{"formula": "Rb2NpSnSe4", "sg": "P2/m", "xc": "r²SCAN+rVV10", "Np spin moment magnitude (with SOC) [Bohr magnetons]": 2.96}
{"formula": "monoclinic CuSb₂Xe₂F₁₆", "sg": "P2₁/c", "xc": "r²SCAN+U+rVV10", "Cu spin moment magnitude (with SOC) [Bohr magnetons]": 0.81, "total spin moment M_spin with spin–orbit coupling (SOC) [μB per formula unit]": 1.00}
{"formula": "MgRhPuO6", "sg": "P-31c", "xc": "r²SCAN+U", "Pu spin moment magnitude (with SOC) [Bohr magnetons]": 1.29}
{"formula": "CrTaS4", "sg": "P2/m", "xc": "r²SCAN+rVV10", "Cr spin moment magnitude (with SOC) [Bohr magnetons]": 2.63}
{"formula": "BaCuPuO5", "sg": "C2/c", "xc": "r²SCAN+U", "Cu spin moment magnitude (with SOC) [Bohr magnetons]": 0.55, "Pu spin moment magnitude (with SOC) [Bohr magnetons]": 1.95}
{"formula": "monoclinic CsAmPS₄", "sg": "P2₁/m", "xc": "r²SCAN+rVV10", "Am spin moment magnitude (with SOC) [Bohr magnetons]": 6.29, "total spin moment M_spin with spin–orbit coupling (SOC) [μB per formula unit]": 6.86}
{"formula": "AgTa2F12", "sg": "P-1", "xc": "r²SCAN+rVV10", "Ag spin moment magnitude (with SOC) [Bohr magnetons]": 0.62, "total spin moment M_spin with spin–orbit coupling (SOC) [μB per formula unit]": 0.99}
{"formula": "Ra2VCl6", "sg": "P21/c", "xc": "r²SCAN+U+rVV10", "V spin moment magnitude (with SOC) [Bohr magnetons]": 2.44}
{"formula": "hexagonal Ta₃VS₆", "sg": "P6₃22", "xc": "r²SCAN", "V spin moment magnitude (with SOC) [Bohr magnetons]": 1.85}
{"formula": "monoclinic Rb₂ScPaS₄", "sg": "P2/m", "xc": "r²SCAN+rVV10", "Sc spin moment magnitude (with SOC) [Bohr magnetons]": 0.20, "Pa spin moment magnitude (with SOC) [Bohr magnetons]": 0.96}
{"formula": "cubic Mo₃CoPtN", "sg": "P2₁3", "xc": "r²SCAN", "Co spin moment magnitude (with SOC) [Bohr magnetons]": 1.70, "total spin moment M_spin with spin–orbit coupling (SOC) [μB per formula unit]": 1.48}
{"formula": "orthorhombic RbPa₂S₅", "sg": "Immm", "xc": "r²SCAN+rVV10", "Pa spin moment magnitude (with SOC) [Bohr magnetons]": 0.40, "total spin moment M_spin with spin–orbit coupling (SOC) [μB per formula unit]": 0.91}
{"formula": "orthorhombic YSc₂Te", "sg": "Cmcm", "xc": "r²SCAN+rVV10", "Sc spin moment magnitude (with SOC) [Bohr magnetons]": 0.24, "total spin moment M_spin with spin–orbit coupling (SOC) [μB per formula unit]": 1.08}
{"formula": "NaYb2TaO6", "sg": "Pmn21", "xc": "r²SCAN", "Yb spin moment magnitude (with SOC) [Bohr magnetons]": 0.85, "total spin moment M_spin with spin–orbit coupling (SOC) [μB per formula unit]": 1.83}
{"formula": "Na2PbMnBr6", "sg": "R3", "xc": "r²SCAN+U+rVV10", "Mn spin moment magnitude (with SOC) [Bohr magnetons]": 4.56}
{"formula": "Tl2NpO2Cl4", "sg": "C2/m", "xc": "r²SCAN+U", "Np spin moment magnitude (with SOC) [Bohr magnetons]": 0.74, "total spin moment M_spin with spin–orbit coupling (SOC) [μB per formula unit]": 0.92}
{"formula": "rhombohedral BaIr", "sg": "R3̄m", "xc": "r²SCAN+rVV10", "Ir spin moment magnitude (with SOC) [Bohr magnetons]": 0.48, "total spin moment M_spin with spin–orbit coupling (SOC) [μB per formula unit]": 0.83}
{"formula": "orthorhombic UO₂I", "sg": "Cmcm", "xc": "r²SCAN+rVV10", "U spin moment magnitude (with SOC) [Bohr magnetons]": 0.79}
{"formula": "cubic UHO", "sg": "F4̄3m", "xc": "r²SCAN", "U spin moment magnitude (with SOC) [Bohr magnetons]": 2.04, "total spin moment M_spin with spin–orbit coupling (SOC) [μB per formula unit]": 2.85}
{"formula": "HgUCl5", "sg": "Imma", "xc": "r²SCAN+rVV10", "U spin moment magnitude (with SOC) [Bohr magnetons]": 1.03}
{"formula": "AcUZrO6", "sg": "P-31c", "xc": "r²SCAN+U", "U spin moment magnitude (with SOC) [Bohr magnetons]": 0.83, "total spin moment M_spin with spin–orbit coupling (SOC) [μB per formula unit]": 0.94}
{"formula": "La3YSb2", "sg": "Immm", "xc": "r²SCAN+rVV10", "La spin moment magnitude (with SOC) [Bohr magnetons]": 0.24, "Y spin moment magnitude (with SOC) [Bohr magnetons]": 0.36, "total spin moment M_spin with spin–orbit coupling (SOC) [μB per formula unit]": 2.14}
{"formula": "monoclinic MnNpSe₄", "sg": "P2/m", "xc": "r²SCAN+rVV10", "Mn spin moment magnitude (with SOC) [Bohr magnetons]": 3.50, "Np spin moment magnitude (with SOC) [Bohr magnetons]": 2.83, "Se spin moment magnitude (with SOC) [Bohr magnetons]": 0.16, "total spin moment M_spin with spin–orbit coupling (SOC) [μB per formula unit]": 5.89}
{"formula": "orthorhombic NaAm₂S₃", "sg": "Immm", "xc": "r²SCAN", "Am spin moment magnitude (with SOC) [Bohr magnetons]": 5.95, "total spin moment M_spin with spin–orbit coupling (SOC) [μB per formula unit]": 12.70}
{"formula": "trigonal Rb₃Na₂UF₉", "sg": "P3̄m1", "xc": "r²SCAN+U", "U spin moment magnitude (with SOC) [Bohr magnetons]": 1.57, "total spin moment M_spin with spin–orbit coupling (SOC) [μB per formula unit]": 1.91}
{"formula": "NaPdUSe3", "sg": "Cmcm", "xc": "r²SCAN", "U spin moment magnitude (with SOC) [Bohr magnetons]": 1.48}
{"formula": "monoclinic NaBeTiTe₃", "sg": "P2₁/m", "xc": "r²SCAN+rVV10", "Ti spin moment magnitude (with SOC) [Bohr magnetons]": 0.91, "total spin moment M_spin with spin–orbit coupling (SOC) [μB per formula unit]": 1.00}
{"formula": "monoclinic Rb₂Pu₂ZrS₆", "sg": "C2/m", "xc": "r²SCAN+rVV10", "Pu spin moment magnitude (with SOC) [Bohr magnetons]": 4.51}
{"formula": "Zr2Co2Ir2ZnIn", "sg": "P-4m2", "xc": "r²SCAN", "Co spin moment magnitude (with SOC) [Bohr magnetons]": 1.45}
{"formula": "triclinic FePd₈Au₃", "sg": "P1̄", "xc": "r²SCAN", "Fe spin moment magnitude (with SOC) [Bohr magnetons]": 3.63, "Pd spin moment magnitude (with SOC) [Bohr magnetons]": 0.19, "total spin moment M_spin with spin–orbit coupling (SOC) [μB per formula unit]": 5.12}
{"formula": "C14H10CuI2O5", "sg": "P-1", "xc": "r²SCAN+rVV10", "Cu spin moment magnitude (with SOC) [Bohr magnetons]": 0.67}
{"formula": "tetragonal MnAu₇", "sg": "I4/mmm", "xc": "r²SCAN", "Mn spin moment magnitude (with SOC) [Bohr magnetons]": 4.33, "total spin moment M_spin with spin–orbit coupling (SOC) [μB per formula unit]": 4.45}